According to r2SCAN+U+rVV10, CrF3·9H2O (R3) has a ratio of bulk to shear moduli (K/G) of 6.44, a speed of sound (longitudinal) of 4.98 km s⁻¹, a S-wave velocity V_S of 1.79 km s⁻¹, an average speed of sound of 2.03 km s⁻¹, a Debye temperature θ_D of 295 K and a minimum phonon thermal conductivity of 1.1 W/mK.

According to r²SCAN, the (10-13) surface of ScMg2Au3 (P-3m1) has a work function φ of 3.86 eV.

According to HSE06, Mn2OF3 (Pnma) has a calculated minimum direct band gap of 2.76 eV.

According to r²SCAN, ScZnSi (P63/mmc) has a density of states at the Fermi energy of 0.18 per eV per atom.

At the r²SCAN level, ordered RuSe0.5S1.5 (P21) (remark: signs depend on the cell's orientation) shows a SHG coefficient d23 of 7.23 pm/V, a SHG coefficient d16 of 5.40 pm/V, a SHG coefficient d14 of -4.53 pm/V and a SHG coefficient d22 of -3.49 pm/V.

At the r2SCAN+rVV10 with HSE06 band edges level, a tetragonal BAsO4 (100)/SiC (100) [F-43m] heterostructure shows a VBO (film relative to the substrate) of -3.82 eV and a CBO (film relative to the substrate) of 0.71 eV.

At the r2SCAN+rVV10 with HSE06 band edges level, an orthorhombic PtSi (100)/orthorhombic AlInN2 (100) [wurtzite (11-20)] stack, fit 2 (remark: this method failed a lab check: a barrier's change between two metals on one substrate) shows an n-type barrier height of 0.550 eV and a p-type barrier height of 1.96 eV.

According to r²SCAN, Zr substituting for Sc in LaScP (I4/mmm) (10% Zr) has a unit-cell edge length a of 4.233 Å, a cell length c of 15.84 Å, a mean distance between the dopant and its 8 nearest neighbours of 2.878 Å and a volumetric strain based on volume per atom of -0.124 %.

At the r2SCAN+rVV10 level, CaZrNi2As2(0001) surface (P-3m1) (NSP calculation) shows a specific surface energy of 1.44 J/m^2.

At the r2SCAN+rVV10 level, Fm-3m Fe3Si(111) on P63mc CdS(10-10) shows a shortest interatomic distance across the interface of 2.26 Å and an interfacial dipole of -1.00 eV.

At the r²SCAN level, Sn2Se (P63/mmc) shows a density ρ of 6.605 g cm⁻³, an average nearest-neighbor distance of 2.957 Å, a unit-cell edge length a of 3.770 Å, a cell length c of 12.93 Å and a mean distance d_avg of the 3 nearest atoms from the Sn site of 2.957 Å.

At the r2SCAN+rVV10 level, Pb3EuI8 (R-3m) shows an absolute local spin moment on Eu including SOC of 6.88 μB and a total spin magnetic moment with spin-orbit coupling of 6.94 μB per formula unit.

At the GGA-PBEsol level, Cu2MnSiS3Se (Cm) (at 5 GPa) (remark: doubtful: the gap is so narrow that the bands may be crossed or inverted) shows a calculated electronic band gap of 0.14 eV.

At the r2SCAN+rVV10 level, Ba2PdS3 (Immm) shows an EFG tensor eigenvalue V_zz for Ba of -4.11 ×10²¹ V/m², a (V_xx − V_yy)/V_zz at the Ba site of 0.86, a magnitude of C_Q(Ba) of 23.5 MHz and a highest Ba NQR frequency of 13.1 MHz.

According to r²SCAN, Ca2Au3In (Fmmm) has an imaginary part of the interband dielectric function at 3 eV of 7.0 and an imaginary part of the interband dielectric function at 5 eV of 6.6.

At the rev-vdW-DF2 level, In2SnF4 (I4/mmm) shows a strong-absorption onset (α = 10 μm⁻¹) of 2.318 eV, a power reflection coefficient at 589 nm of 28.43 %, an index of refraction n for 589 nm light of 3.279, an absorption index k at 589 nm of 0.125, an index of refraction n for 193 nm light of 1.534 and an absorption index k at 193 nm of 1.170.

According to r2SCAN+SOC, LaCo4 (I4/mmm) has a net spin magnetization of 0.96 T.

According to r²SCAN, Y2IrTaO7 (Imma) has a volume per atom of 12.3 Å³/atom.

According to r2SCAN+rVV10, tetragonal Mo3B2 (201)/cubic BAs (110) (remark: this method failed a lab check: work of separation) has a work of interfacial separation of 2.52 J/m^2.

According to r²SCAN, ferruccite (NaBF4) has a square root of the a-axis mean-square displacement of F at 298 K of 0.168 Å, a root-mean-square displacement of fluorine atoms along b at 298 K of 0.148 Å and a u_rms,∥c(F, 298 K) of 0.166 Å.

According to PBEsol+DMFT, MgCrRh4Ga2 (P4/mmm) has a max. long-lived d moment (PM state) of 3.108 μB and a largest instantaneous d-shell magnetic moment of 3.410 μB.

According to r²SCAN, Sr2CuTe2F2 (P-4m2) has a Sr–F nearest-neighbor distance of 2.49 Å and a Cu–Te nearest-neighbor distance of 2.57 Å.

According to r²SCAN, Cr3Ni7(001) surface (C2/m) has a specific surface energy of 2.62 J/m^2.

At the r2SCAN+rVV10 level, AgAlGeTe4 (I-4) shows a vibrational free energy at 50 K of 24 meV atom⁻¹, a vibrational free energy at 100 K of 17 meV atom⁻¹, a vibrational free energy at 200 K of -10 meV atom⁻¹, a vibrational free energy at 298 K of -49 meV atom⁻¹, a vibrational free energy at 600 K of -209 meV atom⁻¹ and a vibrational free energy at 1000 K of -482 meV atom⁻¹.